{"compound": "LuScTe2BrCl", "space_group": "Pmm2, no. 25", "system": "+3% (001) biaxial strain, out-of-plane dimension fixed", "method": "rVV10", "frequency of the lowest Γ-point optical mode (negative values denote imaginary frequencies) [1/cm]": 48.26}
{"compound": "half-Heusler yttrium palladium bismuthide", "system": "Sb_Bi center, Δμ at the growth limit of lowest defect ΔHf", "method": "r2SCAN with HSE06 band edges", "defect formation energy at mid-gap [eV]": -0.05}